[r2SCAN+rVV10] CaOF (space group C2/m): conventional cell volume = 154.8 Å³, number of atoms in the cell = 12, volume per atom = 12.90 Å³
[optPBE-vdW] La3In2Al (space group P-3m1): conventional cell volume = 181.3 Å³, number of formula units Z = 1
[r2SCAN] GeSe2S (space group Pna2_1): conventional cell volume = 437.6 Å³, number of atoms in the cell = 16
[LDA] TlAlPAs (space group R3m): conventional cell volume (hexagonal axes, 12 atoms) = 289.8 Å³
[r2SCAN] NbIr3 (space group P63/mmc): conventional cell volume = 118.6 Å³, number of formula units Z = 2, volume per atom = 14.82 Å³
[r2SCAN] ScMg4Rh5 (space group P4/mmm): conventional cell volume (10 atoms) = 151.1 Å³, volume per atom = 15.11 Å³
[r2SCAN] MgTi2Mo (space group P4/mmm): conventional cell volume (Z = 1) = 70.93 Å³, volume per atom = 17.73 Å³
[optB88-vdW] Ti2RhCuAl2 (space group P-6m2): conventional cell volume (Z = 1) = 88.56 Å³